Formula; Space group; Method; Cu–Se nearest-neighbor distance [Å]; Zr–Se nearest-neighbor distance [Å]
monoclinic Cu2ZrSe3; C2/m; DFT-r2SCAN; 2.40; 2.57